Calculations on rhombohedral Ir$_3$Co$_4$ [R3m] (uniaxial strain ∥ [1$\bar{1}$00]: +2%) with PBEsol+DMFT yield a largest screened d-shell local moment in the paramagnetic phase of 0.942 Bohr magnetons, a largest unscreened (instantaneous) d-shell local moment of 1.672 Bohr magnetons and a m*/m$_{band}$ of 2.042.
Calculations on orthorhombic Nb$_2$MoWPt$_2$Al$_{10}$ [Fmm2] (pressure: 5 GPa) with PBEsol+DMFT yield a largest screened d-shell local moment in the paramagnetic phase of 0.128 Bohr magnetons, a largest unscreened (instantaneous) d-shell local moment of 1.729 Bohr magnetons and a m*/m$_{band}$ of 1.064.
With PBEsol+DMFT, we obtain for the Ni$_\text{Pt}$ defect in cubic Fe$_3$Pt [Pm$\bar{3}$n] (1/8 substitution) a largest screened d-shell local moment in the paramagnetic phase of 2.223 Bohr magnetons and a largest unscreened (instantaneous) d-shell local moment of 2.593 Bohr magnetons.
With PBEsol+DMFT, we obtain for cubic Rh$_2$CoAl [Fm$\bar{3}$m] a largest screened d-shell local moment in the paramagnetic phase of 1.920 Bohr magnetons and a largest unscreened (instantaneous) d-shell local moment of 2.052 Bohr magnetons.
With PBEsol+DMFT, we obtain for monoclinic HfVS$_4$ [C2/m] a largest screened d-shell local moment in the paramagnetic phase of 0.866 Bohr magnetons, a largest unscreened (instantaneous) d-shell local moment of 1.890 Bohr magnetons and a m*/m$_{band}$ of 1.737.
With PBEsol+DMFT, we obtain for Sb-site vanadium (site 2 of 2) in rhombohedral GST-124 [R3m] (1/8 substitution) a largest screened d-shell local moment in the paramagnetic phase of 3.169 Bohr magnetons and a largest unscreened (instantaneous) d-shell local moment of 3.361 Bohr magnetons.
Calculations on a neutral Al-on-Sn antisite (site 3 of 4) in ZrMn6AlSn5 [P-6m2] (39-atom cell) with PBEsol+DMFT yield a largest screened d-shell local moment in the paramagnetic phase of 2.247 Bohr magnetons and a largest unscreened (instantaneous) d-shell local moment of 2.816 Bohr magnetons.
Calculations on monoclinic RuAl$_3$ [C2/c] with PBEsol+DMFT yield a largest screened d-shell local moment in the paramagnetic phase of 0.159 Bohr magnetons, a largest unscreened (instantaneous) d-shell local moment of 1.412 Bohr magnetons and a m*/m$_{band}$ of 1.117.
Calculations on Sc substituting for Al in τ-MnAl [P4/mmm] (1 in 16) with PBEsol+DMFT yield a largest screened d-shell local moment in the paramagnetic phase of 2.540 Bohr magnetons and a largest unscreened (instantaneous) d-shell local moment of 2.951 Bohr magnetons.
Calculations on L12 AlCo$_3$ with PBEsol+DMFT yield a largest screened d-shell local moment in the paramagnetic phase of 0.562 Bohr magnetons, a largest unscreened (instantaneous) d-shell local moment of 1.504 Bohr magnetons and a m*/m$_{band}$ of 1.991.
Calculations on monoclinic W$_5$Cr [C2/m] with PBEsol+DMFT yield a largest screened d-shell local moment in the paramagnetic phase of 0.157 Bohr magnetons, a largest unscreened (instantaneous) d-shell local moment of 1.877 Bohr magnetons and a m*/m$_{band}$ of 1.070.
With PBEsol+DMFT, we obtain for hexagonal vanadium(IV) telluride [P$\bar{6}$m2] (ε$_{biax}$ = +1% in the (0001) plane) a largest screened d-shell local moment in the paramagnetic phase of 0.824 Bohr magnetons, a largest unscreened (instantaneous) d-shell local moment of 2.017 Bohr magnetons and a m*/m$_{band}$ of 1.843.
With PBEsol+DMFT, we obtain for trigonal Cs$_2$LiRhF$_6$ [P$\bar{3}$m1] a largest screened d-shell local moment in the paramagnetic phase of 0.044 Bohr magnetons and a largest unscreened (instantaneous) d-shell local moment of 0.807 Bohr magnetons.
Calculations on monoclinic Rh$_2$Co [C2/m] (uniaxial strain ∥ [010]: +1.5%) with PBEsol+DMFT yield a largest screened d-shell local moment in the paramagnetic phase of 0.986 Bohr magnetons, a largest unscreened (instantaneous) d-shell local moment of 1.740 Bohr magnetons and a m*/m$_{band}$ of 1.930.
Calculations on the (11-20) surface of Sr2FeAuO6 [R-3] (5.6 Å film) with PBEsol+DMFT (remark: not the ground state) yield a largest screened d-shell local moment in the paramagnetic phase of 2.895 Bohr magnetons and a largest unscreened (instantaneous) d-shell local moment of 3.165 Bohr magnetons.
Calculations on cubic TiFe$_2$Ge [Fm$\bar{3}$m] (lattice fixed to that of HfFe$_2$Ge) with PBEsol+DMFT yield a largest screened d-shell local moment in the paramagnetic phase of 0.131 Bohr magnetons and a largest unscreened (instantaneous) d-shell local moment of 1.706 Bohr magnetons.
Calculations on orthorhombic IrCo$_5$Ag$_2$ [Amm2] (uniaxial strain ∥ [001]: -1%) with PBEsol+DMFT yield a largest screened d-shell local moment in the paramagnetic phase of 1.579 Bohr magnetons and a largest unscreened (instantaneous) d-shell local moment of 1.851 Bohr magnetons.
With PBEsol+DMFT, we obtain for cubic tetranickel nitride a largest screened d-shell local moment in the paramagnetic phase of 0.797 Bohr magnetons and a largest unscreened (instantaneous) d-shell local moment of 1.070 Bohr magnetons.
Calculations on tetragonal V$_3$Mn$_2$Fe [P4/mmm] with PBEsol+DMFT yield a largest screened d-shell local moment in the paramagnetic phase of 0.539 Bohr magnetons, a largest unscreened (instantaneous) d-shell local moment of 1.844 Bohr magnetons and a m*/m$_{band}$ of 1.484.
With PBEsol+DMFT, we obtain for hexagonal caesium nickel bromide [P6$_3$/mmc] a largest screened d-shell local moment in the paramagnetic phase of 1.876 Bohr magnetons and a largest unscreened (instantaneous) d-shell local moment of 1.910 Bohr magnetons.
Calculations on the (110) face of cubic TiNiCuAl [F$\bar{4}$3m] (4.2 Å thick film) with PBEsol+DMFT yield a largest screened d-shell local moment in the paramagnetic phase of 0.295 Bohr magnetons, a largest unscreened (instantaneous) d-shell local moment of 1.681 Bohr magnetons and a m*/m$_{band}$ of 1.239.
Calculations on Pt2Co5NiGe4 [Fmm2] with PBEsol+DMFT yield a largest screened d-shell local moment in the paramagnetic phase of 0.649 Bohr magnetons, a largest unscreened (instantaneous) d-shell local moment of 1.518 Bohr magnetons and a m*/m$_{band}$ of 1.766.
Calculations on Zr4RhAg [Cmmm] with PBEsol+DMFT yield a largest screened d-shell local moment in the paramagnetic phase of 0.066 Bohr magnetons, a largest unscreened (instantaneous) d-shell local moment of 1.221 Bohr magnetons and a m*/m$_{band}$ of 1.023.
Calculations on PdPt [Cmmm] with PBEsol+DMFT yield a largest screened d-shell local moment in the paramagnetic phase of 0.074 Bohr magnetons, a largest unscreened (instantaneous) d-shell local moment of 0.779 Bohr magnetons and a m*/m$_{band}$ of 1.067.
With PBEsol+DMFT, we obtain for orthorhombic triiron boride [Pnma] (ε$_{biax}$ = +2% in the (010) plane) a largest screened d-shell local moment in the paramagnetic phase of 1.398 Bohr magnetons, a largest unscreened (instantaneous) d-shell local moment of 2.171 Bohr magnetons and a m*/m$_{band}$ of 2.554.
With PBEsol+DMFT, we obtain for monoclinic iron monosilicide [P2$_1$/c] (uniaxial strain ∥ [100]: +1.6%) a largest screened d-shell local moment in the paramagnetic phase of 0.433 Bohr magnetons, a largest unscreened (instantaneous) d-shell local moment of 1.686 Bohr magnetons and a m*/m$_{band}$ of 1.553.
With PBEsol+DMFT, we obtain for tetragonal FeCoAl [I4mm] (lattice fixed to that of FeCoGa) a largest screened d-shell local moment in the paramagnetic phase of 1.601 Bohr magnetons and a largest unscreened (instantaneous) d-shell local moment of 2.201 Bohr magnetons.
With PBEsol+DMFT, we obtain for beta-RbCrCl$_3$ a largest screened d-shell local moment in the paramagnetic phase of 3.944 Bohr magnetons and a largest unscreened (instantaneous) d-shell local moment of 3.997 Bohr magnetons.
With PBEsol+DMFT, we obtain for tetragonal Co$_2$Ag$_5$Al [P4mm] a largest screened d-shell local moment in the paramagnetic phase of 1.884 Bohr magnetons and a largest unscreened (instantaneous) d-shell local moment of 1.973 Bohr magnetons.
With PBEsol+DMFT, we obtain for Sc5Nb2O12 [C2/m] (-1.5% biaxial strain in the (100) plane) a largest screened d-shell local moment in the paramagnetic phase of 0.083 Bohr magnetons, a largest unscreened (instantaneous) d-shell local moment of 1.411 Bohr magnetons and a m*/m$_{band}$ of 1.120.
With PBEsol+DMFT, we obtain for tetragonal Mn$_2$Au$_3$ [I4/mmm] (ε$_{biax}$ = +3% in the (001) plane) a largest screened d-shell local moment in the paramagnetic phase of 3.869 Bohr magnetons and a largest unscreened (instantaneous) d-shell local moment of 3.957 Bohr magnetons.
Calculations on tetragonal Cr$_2$InSe$_4$ [I4$_1$/amd] with PBEsol+DMFT yield a largest screened d-shell local moment in the paramagnetic phase of 3.491 Bohr magnetons and a largest unscreened (instantaneous) d-shell local moment of 3.680 Bohr magnetons.